Simulation summary

[GGA-PBEsol] PbSi2C3 (P63mc, hexagonal): cell volume V = 152.2 Å³, number of atoms in the cell = 12
[SevenNet-0 (machine-learned potential)] W6PtPd (P4/mmm): unit cell volume = 127.4 Å³, number of atoms in the cell = 8
[r²SCAN] L12 Cu3Pd: unit cell volume (Z = 1) = 49.76 Å³
[PET-MAD-S 1.6 (machine-learned potential)] TiBaS4 (C2/c, monoclinic): unit cell volume (Z = 4) = 671.4 Å³, volume per atom = 27.98 Å³
[PET-OMat-S (machine-learned potential)] Sr3CrN3 (P63/m): volume of the conventional unit cell = 283.9 Å³, number of formula units Z = 2
[optB88-vdW] BiSnCu (F-43m, cubic): volume of the conventional unit cell = 300.9 Å³, number of atoms in the cell = 12, volume per atom = 25.08 Å³
[GGA-PBEsol] Cs2Ca2PSb (P4mm): cell volume (6 atoms) = 226.0 Å³
[PET-OMAD-S (machine-learned potential)] rocksalt lanthanum nitride: cell volume (8 atoms) = 147.8 Å³
[MS2] In4SbAs3 (P-43m): unit cell volume = 237.4 Å³, number of formula units Z = 1
[PET-OMat-S (machine-learned potential)] MnFeCo (P3m1): cell volume V = 30.91 Å³, number of atoms in the cell = 3, volume per atom = 10.30 Å³
[MACE-MPA-0 (machine-learned potential)] ZnHgSTe (P3m1): unit-cell volume = 113.5 Å³, number of formula units Z = 1
[PET-OMat-S (machine-learned potential)] SnCdBe4S6 (P2/m, monoclinic) (remark: doubtful: it relaxed to a cell whose proportions differ from the given one's by over 8%): volume of the unit cell (12 atoms) = 199.0 Å³
[MS2] dinickel boride (Ni2B) (I4/mcm, tetragonal): conventional cell volume (Z = 4) = 102.0 Å³
[r²SCAN] SnAg3Mg4 (R-3m, rhombohedral): unit cell volume (hexagonal axes, 24 atoms) = 461.3 Å³
[SevenNet-l3i5 (machine-learned potential)] Al2Ta (Fm-3m, cubic): unit-cell volume = 246.8 Å³, number of formula units Z = 4, volume per atom = 20.57 Å³
[GGA-PBEsol] NbMn4Pb (F-43m): unit cell volume (24 atoms) = 322.2 Å³
[r²SCAN] GdAu2Cd (Fm-3m): unit cell volume = 339.4 Å³, number of formula units Z = 4, volume per atom = 21.21 Å³
[GGA-PBEsol] CrAg2Cs2Te4 (C2/m, monoclinic): cell volume V = 555.5 Å³, number of atoms in the cell = 18
[DFT-LDA] Zn3Mg3SeTe5 (P3m1, trigonal): cell volume V = 353.1 Å³, number of formula units Z = 1, volume per atom = 29.42 Å³
[GGA-PBEsol] TaLaSrBaO6 (Cm, monoclinic): unit cell volume = 308.0 Å³, number of atoms in the cell = 20, volume per atom = 15.40 Å³
[r2SCAN+D3] D019 yttrium trialuminide (P63/mmc, hexagonal): unit cell volume = 154.1 Å³, number of formula units Z = 2
[DFT-LDA] CuNb3 (Pm-3n, cubic): unit cell volume (8 atoms) = 126.4 Å³
[GGA-PBEsol] Cs4P2S5 (Cm): unit cell volume = 783.8 Å³, number of atoms in the cell = 22
[r²SCAN] Sn3RhMn2 (Cmmm, orthorhombic): unit cell volume = 240.8 Å³, number of atoms in the cell = 12
[SevenNet-0 (machine-learned potential)] Cr3Ir (Pm-3m): volume of the unit cell (4 atoms) = 51.39 Å³
[r2SCAN+rVV10] Zn3TeO4F4 (P2/m, monoclinic): cell volume = 135.1 Å³, number of formula units Z = 1
[DFT-LDA] SnNbBa2O6 (P4/mmm, tetragonal): unit cell volume (Z = 1) = 137.9 Å³
[r²SCAN] Sr2SmSbO6 (P21/c): unit cell volume = 290.4 Å³, number of formula units Z = 2, volume per atom = 14.52 Å³
[GFN1-xTB (tight binding)] ZrTi3O8 (C222): cell volume = 259.9 Å³, number of formula units Z = 2
[PBE+U] Co4EuC (P6/mmm, hexagonal): unit cell volume = 151.0 Å³, number of atoms in the cell = 12, volume per atom = 12.58 Å³
[PBE+D3(BJ)] Pt3Ti2SSe9 (P3m1, trigonal): unit cell volume = 304.9 Å³, number of atoms in the cell = 15
[r2SCAN+rVV10] C21H44LiN3Si2 (P1, triclinic): volume of the unit cell (71 atoms) = 596.4 Å³